DFT results

[PBEsol, with independent particles] V12Ge3Sb (Pmmm), gap: HSE06: thickness for an optical density of 3 at 193 nm = 48 nm, film's refractive index n at 193 nm = 1.88, film's extinction coefficient k at 193 nm = 2.19